Computed values

| Formula | Space group | Case | Theory | Result |
|---|---|---|---|---|
| Ca<sub>2</sub>YNbO<sub>6</sub> | P2<sub>1</sub>/c, no. 14 | for T = 300 K | DFT-r2SCAN | lattice heat conductivity 2.7 W/m·K; lattice thermal conductivity κ<sub>pure</sub> of isotopically pure material 2.7 W/m·K; κ<sub>ph</sub> with boundary scattering for 100 nm grains 2.3 W/m·K; phonon thermal diffusivity 1.1 mm²/s; isochoric heat capacity per unit volume 2.54 MJ/(m³ K); C<sub>v</sub>-weighted anharmonic phonon linewidth as % of frequency 3.8 |
| Pd32C | Pm-3m | no spin | DFT-r2SCAN | density ρ 11.68 g/cm³; cohesion energy 4.18 eV per atom; N(E<sub>F</sub>) 1.828 per eV per atom |
| TiCoCu<sub>2</sub> | Pmmn, no. 59 | - | DFT-r2SCAN | rigidity modulus 58 GPa; Young's modulus E 156 GPa |
| NaCd2AlS4 | I-42m | - | DFT-r2SCAN | E<sub>hull</sub> 9 meV atom⁻¹; cohesion energy 3.43 eV per atom; density ρ 3.48 g/cm³ |